Calculated properties

1. AlFeRh2 in Fm-3m, #225: r²SCAN total spin moment 4.53 μB/formula unit